LaCe3Pt16In4 (space group P-43m)
functional: r2SCAN+rVV10
volume of the unit cell: 440.5 Å³
number of atoms in the cell: 24
volume per atom: 18.36 Å³